First-principles data

bismuth magnesium telluride (Bi₂Mg₂Te₅) (P-3m1) by r2SCAN+rVV10 => unit cell volume 280.2 Å³, number of atoms in the cell 9